1. CdPb (R-3m): DFT-PBEsol cell volume (hexagonal axes, 6 atoms) 157.1 Å³
2. ZrV (Pm3̄m): SCAN (remark: not the ground state; doubtful) unit cell volume 38.57 Å³, number of formula units Z 1
3. LiP₅ (Pna2₁): DFT-PBE cell volume V (Z = 4) 467.0 Å³
4. AlMn₃ (I4/mmm): DFT-r2SCAN unit cell volume 107.2 Å³, number of atoms in the cell 8